Computed values

compound	space group	system	experiment	method	remark	result
tetragonal YNbO4	-	point defect Ho(Y), at the chemical potential limit most favorable to the defect	-	r2SCAN with HSE06 band edges	further charges may be stable	formation energy with Fermi level at valence band top (charge 0) 0.14 eV
InAl5N6	No. 156	-	-	HSE06	-	formation energy -1.22 eV per atom
MnAu2	I4/mmm	-	-	r2SCAN	-	colour CIELAB (L*) 73; colour CIELAB (a*) -5; colour CIELAB (b*) 3; colour CIELAB (C*) 6
NbAgCu4	No. 216	-	-	HSE06	-	formation energy 0.17 eV per atom
YScSe2	No. 160	-	-	PBEsol	doubtful	Drude plasma energy (along c) 1.661 eV
W2Si	No. 140	-	-	PBEsol	-	phonon-limited resistivity at 300 K 22.4 μΩ cm
AlB2	No. 191	(0001) slab, half a plane of Al termination above 2 B	-	r2SCAN	-	surface energy 1.04 J/m²
TaRhS4	No. 31	-	-	r2SCAN+rVV10	-	cohesive energy with spin-orbit coupling 5.23 eV/atom
Y2RhIrGa2	Pmc21	-	-	r2SCAN	-	reflectance (450 nm) 49 %; reflectance (550 nm) 51 %; reflectance (633 nm) 49 %; reflectance (650 nm) 49 %
η-Mn3N2	I4/mmm	-	formation enthalpy = -204.2 kJ/mol (tetragonal)	r2SCAN+rVV10	-	formation energy -0.64 eV per atom
scheelite CaWO4 (001)/TiO2 (112) (I4_1/amd) stack	-	-	-	r2SCAN+rVV10	-	work of separation 1.49 J/m²; shortest distance across 2.17 Å; interface dipole -0.795 eV
Mg3ZnSb4	No. 4	-	-	r2SCAN+rVV10	-	bulk modulus 45 GPa
YF3	No. 176	-	-	GW (G0W0 from r2SCAN)	-	calculated least direct gap 12.74 eV; quasiparticle weight at valence top 0.81; quasiparticle weight at conduction bottom 0.89; calculated band gap with spin-orbit coupling 12.56 eV; calculated least direct gap with spin-orbit coupling 12.71 eV
Sn2TeS3	C2/m	-	-	r2SCAN+rVV10 with HSE06 band edges	-	p type limit above valence band 0.44 eV; n type limit below conduction band -0.85 eV
Tl3PaPu2S6	No. 12	-	-	r2SCAN+rVV10	-	nearest neighbours (Pa–S) 2.74 Å; nearest neighbours (Pu–S) 2.82 Å; nearest neighbours (Tl–S) 3.21 Å
La2Ni2Ga3Sn	No. 65	-	-	r2SCAN	-	nearest neighbours (Ni–Ga) 2.41 Å; nearest neighbours (Ni–Sn) 2.55 Å; nearest neighbours (La–Ga) 3.27 Å
LaCuSn2	No. 63	-	-	r2SCAN	-	mean Bader charge (La) 1.47 e; mean Bader charge (Cu) -0.43 e; mean Bader charge (Sn) -0.52 e
wurtzite BP	P63mc	+1.6% uniaxial strain along [11-20], other dimensions held	-	PET-OMat-S (machine-learned potential)	-	lowest optical phonon at the zone centre (negative if imaginary) 215.3 cm⁻¹
CsUNpO6	No. 74	-	-	HSE06	-	calculated band gap 2.88 eV
Ti5Si4	No. 92	-	-	r2SCAN	-	nearest neighbours (Si–Si) 2.42 Å; nearest neighbours (Ti–Si) 2.46 Å
TlBa2SbO6	No. 225	-	-	GW (G0W0 from HSE06)	-	calculated least direct gap 1.74 eV; quasiparticle weight at valence top 0.79; quasiparticle weight at conduction bottom 0.84; calculated band gap with spin-orbit coupling 1.75 eV; calculated least direct gap with spin-orbit coupling 1.75 eV
Cd4SeTe3	No. 160	-	-	MACE-MPA-0 (machine-learned potential)	-	volume 35.1 Å³ per atom
SrMgIrO6	No. 149	(11-20) slab, slab thickness = 10.4 Å	-	rMS-RPBEl	-	surface ionization energy 4.93 eV
brownmillerite Ba2In2O5 (100) grown on PbFCl-type BaHCl (001)	-	-	-	r2SCAN+rVV10 with HSE06 band edges	-	valence offset (film less substrate) 1.38 eV; conduction offset (film less substrate) -0.87 eV
PdTl2F6	No. 164	(10-10) slab, slab thickness = 10.2 Å	-	PBEsol	-	surface ionization energy 6.67 eV
fcc Pt (110)/cubic TiW (110) [bcc (110)] stack, coincidence cell 3	-	-	-	r2SCAN+rVV10	-	work of separation 5.70 J/m²; shortest distance across 2.46 Å; contact potential 0.848 eV
AgCuZnSiTe4	No. 82	point defect Sr(Ag), at the chemical potential limit most favorable to the defect	-	r2SCAN+rVV10 with HSE06 band edges	-	formation energy with Fermi level in mid gap 2.40 eV
CdZrF6	Fm-3m	-	-	r2SCAN	-	field gradient Vzz (Cd) 0.00 ×10²¹ V/m²; field gradient Vzz (Zr) 0.00 ×10²¹ V/m²; field gradient Vzz (F) 6.87 ×10²¹ V/m²; field gradient's asymmetry (F) 0.00
CaSnSb2O8	Cmmm	-	-	MACE-MPA-0 (machine-learned potential)	-	shear modulus (Hill average) 74.42 GPa; Young's modulus (Hill average) 190.5 GPa; Poisson's ratio (Hill average) 0.280; longitudinal speed of sound in a polycrystal 6.540 km/s; transverse speed of sound in a polycrystal 3.616 km/s; elastic Debye temperature 511.5 K
YSc2In3	No. 123	-	-	TM	-	density of states within about 0.2 eV of the Fermi level 0.586 states/eV per atom
CsCaI3	No. 63	-	-	r2SCAN	-	volume 44.8 Å³ per atom
ThIr2Ge2	No. 129	-	-	r2SCAN	-	density 13.78 g/cm³; energy above competing phases -79 meV/atom; cohesive energy 6.48 eV/atom; states at Fermi level 0.55 per eV per atom